Within MACE-MPA-0 (machine-learned potential), InAl2P3 [Cm, monoclinic] is found to have a unit cell volume (24 atoms) of 542.5 Å³. Ba2PbTiO6 [R-3m, rhombohedral] was studied in r2SCAN meta-GGA, where its cell volume V (hexagonal axes, 60 atoms) equals 849.0 Å³.